DFT results

Within GGA-PBEsol, Si is found to have a volume of the unit cell (8 atoms) of 160.3 Å³ and a volume per atom of 20.04 Å³. Within r²SCAN, LuTiSbO6 [P312] is found to have a volume of the unit cell (9 atoms) of 109.3 Å³ and a volume per atom of 12.14 Å³. Within GFN1-xTB (tight binding), GaAl6As6Sb [R3m, rhombohedral] is found to have a volume of the unit cell (hexagonal axes, Z = 3) of 948.0 Å³. Within HSE, MoCo2 [Cmcm, orthorhombic] is found to have a volume of the unit cell (12 atoms) of 138.7 Å³.